Simulation summary

At the r2SCAN with HSE06 band edges level, a magnesium atom occupying a lithium lattice site in Nb$_{3}$LiO$_{8}$ (space group #63) (remark: further charges may be stable) shows a number of unpaired electrons (q = +1) of 0.00 and a number of unpaired electrons (q = 0) of 1.
At the r2SCAN+rVV10 with HSE06 band edges level, a fluorine atom occupying a selenium lattice site in Mg$_{3}$Te$_{2}$Se (space group #9) shows a number of unpaired electrons (q = +1) of 0.00, a number of unpaired electrons (q = 0) of 1 and a number of unpaired electrons (q = -1) of 0.00.